Calculated properties

rSCAN gives B<sub>4</sub>PAsSb<sub>2</sub> [No. 25] a cell volume of 122.0 Å³, a number of atoms in the cell of 8 and a volume per atom of 15.25 Å³.
SevenNet-0 (machine-learned potential) predicts that Al<sub>3</sub>In<sub>2</sub>NP<sub>4</sub> [No. 160] has a cell volume (hexagonal axes) of 617.4 Å³ and a number of atoms in the cell of 30.
AM05 predicts that Al<sub>3</sub>AuLa [No. 107] has a cell volume (Z = 2) of 204.6 Å³ and a volume per atom of 20.46 Å³.
PBEsol+D3(BJ) predicts that In<sub>2</sub>ZnMgSr [No. 119] has a cell volume (Z = 2) of 240.0 Å³.
PET-OMAD-S (machine-learned potential) gives CuRh<sub>2</sub>W [No. 139] a cell volume (8 atoms) of 107.6 Å³ and a volume per atom of 13.45 Å³.
DFT-r2SCAN predicts that CdV2O6 [Pbcn] has a cell volume (36 atoms) of 398.5 Å³ and a volume per atom of 11.07 Å³.
DFT (LDA) predicts that chalcopyrite AlCuS<sub>2</sub> has a cell volume of 280.8 Å³ and a number of atoms in the cell of 16.
PBE+D3(BJ) gives SbNbAs2I2 [P-6m2] a cell volume of 168.3 Å³ and a number of atoms in the cell of 6.